1. LiTiO2 (I4_1/amd, No. 141), neutral lithium vacancy, 32-atom cell: DFT (PBE) average outward displacement of the defect's nearest neighbors 0.050 angstrom, maximum displacement of a host atom from its unrelaxed position 0.072 angstrom
2. In3NPAs (P3m1, No. 156), neutral nitrogen vacancy, 24-atom cell: r2SCAN meta-GGA average outward displacement of the defect's nearest neighbors 0.015 angstrom, maximum displacement of a host atom from its unrelaxed position 0.519 angstrom
3. In3GaTeSe3 (P3m1), neutral Ga vacancy, 32-atom cell: PBE+D3(BJ) average outward displacement of the defect's nearest neighbors -0.542 angstrom, maximum displacement of a host atom from its unrelaxed position 1.010 angstrom
4. GeSi2N4 (Pm), neutral N vacancy (site 1 of 8), 28-atom cell: DFT (PBEsol) average outward displacement of the defect's nearest neighbors -0.097 angstrom, maximum displacement of a host atom from its unrelaxed position 0.385 angstrom
5. cubic SrTiO3, neutral strontium-on-titanium antisite defect, 35-atom cell: DFT (PBE) average outward displacement of the defect's nearest neighbors 0.240 angstrom, maximum displacement of a host atom from its unrelaxed position 0.464 angstrom
6. B2NP (R3m, No. 160), neutral boron vacancy (next to 3 N and 1 P), 28-atom cell: DFT-LDA average outward displacement of the defect's nearest neighbors 0.226 angstrom, maximum displacement of a host atom from its unrelaxed position 0.384 angstrom
7. Ge2Si3 (R-3m, No. 166), neutral germanium vacancy (site 2 of 2), 30-atom cell: DFT (PBEsol) average outward displacement of the defect's nearest neighbors -0.390 angstrom, maximum displacement of a host atom from its unrelaxed position 0.691 angstrom
8. Pb2CdS2Se (P3m1, No. 156), neutral selenium-on-sulfur antisite defect (next to 3 Cd and 3 Pb), 24-atom cell: DFT (PBE) average outward displacement of the defect's nearest neighbors 0.048 angstrom, maximum displacement of a host atom from its unrelaxed position 0.067 angstrom
9. Ta2CoNiSi2 (R3m), neutral Co vacancy, 24-atom cell: DFT (PBEsol) average outward displacement of the defect's nearest neighbors -0.135 angstrom, maximum displacement of a host atom from its unrelaxed position 0.412 angstrom
10. InAlAsSb (R3m, No. 160), neutral indium vacancy, 28-atom cell: DFT (PBE) average outward displacement of the defect's nearest neighbors -0.486 angstrom, maximum displacement of a host atom from its unrelaxed position 0.604 angstrom
11. AlP (Imm2, No. 44), neutral phosphorus vacancy, under -1% of biaxial strain in the (110) plane, 32-atom cell: DFT (PBEsol) average outward displacement of the defect's nearest neighbors -0.232 angstrom, maximum displacement of a host atom from its unrelaxed position 0.318 angstrom
12. ZrTa3C4 (Pm-3m, No. 221), neutral tantalum vacancy, 32-atom cell: DFT (PBEsol) average outward displacement of the defect's nearest neighbors 0.065 angstrom, maximum displacement of a host atom from its unrelaxed position 0.087 angstrom
13. WMo2CrN4 (P-3m1, No. 164), neutral nitrogen vacancy (next to 3 Cr and 3 Mo), 32-atom cell: DFT (PBE) average outward displacement of the defect's nearest neighbors 0.033 angstrom, maximum displacement of a host atom from its unrelaxed position 0.073 angstrom
14. MoWSe4 (P-6m2, No. 187), neutral selenium vacancy (next to 3 W), 24-atom cell: rev-vdW-DF2 average outward displacement of the defect's nearest neighbors -0.082 angstrom, maximum displacement of a host atom from its unrelaxed position 0.100 angstrom
15. GaAl3As4 (P2/m, No. 10), neutral aluminum-on-gallium antisite defect, 32-atom cell: DFT (PBE) average outward displacement of the defect's nearest neighbors -0.027 angstrom, maximum displacement of a host atom from its unrelaxed position 0.045 angstrom
16. Ba6SiGeO10 (I-42m, No. 121), neutral oxygen vacancy (next to 1 Si), 36-atom cell: DFT (PBE) average outward displacement of the defect's nearest neighbors -0.086 angstrom, maximum displacement of a host atom from its unrelaxed position 0.121 angstrom